With HSE, we obtain for rhombohedral LiClF6 (#148) a cell volume V (hexagonal axes) of 348.3 Å³ and a number of formula units Z of 3.